First-principles data

* FeCo4Pt3 [Immm]: r²SCAN cell volume (16 atoms) 206.1 Å³